r2SCAN run on tetragonal LiYbF4 (lithium ytterbium fluoride) (I41/a, no. 88) finished: bulk elastic modulus = 91 GPa
r2SCAN with HSE06 band edges run on triclinic O10Si3SrY2 (P-1, no. 2), zirconium dopant on an yttrium site, site 2i at 0.34 0.24 0.69 finished: number of unpaired electrons per defect of charge +1 = 0.00, number of unpaired electrons per defect of charge 0 = 1, number of unpaired electrons per defect of charge -1 = 0.00, number of unpaired electrons per defect of charge -2 = 1
r2SCAN+rVV10 run on Rb6IBr5 (C2/m) finished: mh* (3° from c*) = 7.6 m_e, hole effective mass at 3° from the a axis = 10 m_e, b-axis hole effective mass = 12 m_e
r2SCAN run on hexagonal Mg-Ru-Sn compound Mg2RuSn (P63/mmc, no. 194) finished: partial DOS of Ru 4d states at EF per eV and Ru atom = 0.90, partial DOS of Sn 5s states at EF per eV and Sn atom = 0.048, partial DOS of Sn 5p states at EF per eV and Sn atom = 0.61
r2SCAN+U shifted to the HSE06 gap run on monoclinic Cs4Ge8O20U (P21/c, no. 14) finished: calculated energy difference ΔE (absorption onset minus band gap) = 2.60 eV, energy at which direct absorption first reaches 10 per micrometre = 6.14 eV, absorption coefficient at 589 nm from direct transitions = 0.00 per μm, theoretical maximum power conversion efficiency of a 0.5 μm thick solar cell from direct absorption = 1.7 %
r2SCAN+U+rVV10 run on tetragonal Cu2I2O4Sr3 (I4/mmm, no. 139) finished: energy above the convex hull = 1 meV atom⁻¹, density ρ = 5.55 g/cm^3, formation energy with SOC = -2.007 eV atom⁻¹
r2SCAN+rVV10 run on trigonal CsSrLaBr6 (cesium strontium lanthanum bromide) (P-31c, no. 163) finished: zz component of the Cs electric-field-gradient tensor in its principal axis system = 1.77 ×10²¹ V/m², η of the EFG at Cs = 0.00, Cs NQCC (absolute value) = 0.147 MHz, highest nuclear quadrupole resonance frequency of cesium = 0.031 MHz, zz component of the Sr electric-field-gradient tensor in its principal axis system = 0.21 ×10²¹ V/m², η of the EFG at Sr = 0.00
r2SCAN+rVV10 run on triclinic C4H17N8O4PS2 (P-1, no. 2) finished: occupation n_2p per O atom = 5.0, O 2p-band center vs. VBM (occupied states) = -3.12 eV, occupation n_2p per N atom = 3.8, N 2p-band center vs. VBM (occupied states) = -5.75 eV, occupation n_3p per S atom = 4.4, S 3p-band center vs. VBM (occupied states) = -1.29 eV